Computed values

ScHfRhGa (P4mm)
functional: r²SCAN
intensity reflection coefficient at 450 nm: 48 %
intensity reflection coefficient at 550 nm: 50 %
intensity reflection coefficient at 633 nm: 52 %
intensity reflection coefficient at 650 nm: 53 %

Fe9Ge2Zn (No. 139)
functional: r²SCAN
intensity reflection coefficient at 450 nm: 51 %
intensity reflection coefficient at 550 nm: 53 %
intensity reflection coefficient at 633 nm: 56 %
intensity reflection coefficient at 650 nm: 57 %